crystal  space group  system  functional  result
GaAlTeO₆(100) surface  P4₂nm  top layer 3 O, then GaAlTe  DFT-r2SCAN  outward relaxation of surface O atoms relative to the slab center 0.12 Å
iron(II) aluminate(001) surface  I4₁/amd  top layer a half layer of Fe, then 2 O  r²SCAN+U  outward relaxation of surface Fe atoms relative to the slab center -0.48 Å